Simulation summary

formula  space group  functional  frequency of the strongest IR mode [1/cm]  integrated molar absorption coefficient of the strongest IR band [km/mol]  total intensity of the IR-active modes [km/mol]  maximum polar LO phonon wavenumber [1/cm]
Ruddlesden–Popper Li2SrTa2O7  No. 139  r2SCAN meta-GGA  599  4400  16379  838
Ba7Pt(BO3)6  R-3  r2SCAN meta-GGA  1120  7480  24787  1342